Computed values

ZrAl2 [P6/mmm]
functional: AM05
conventional cell volume (3 atoms): 52.99 Å³

GeSn2N4 [P2_1/m]
functional: DFT-r2SCAN
cell volume V (14 atoms): 213.0 Å³
volume per atom: 15.21 Å³

Nb3TiMo4 [P4/mmm]
functional: DFT-r2SCAN
cell volume (8 atoms): 131.5 Å³

BiVO4 [C2/m]
functional: SevenNet-l3i5 (machine-learned potential)
volume of the unit cell (Z = 8): 814.9 Å³
volume per atom: 16.98 Å³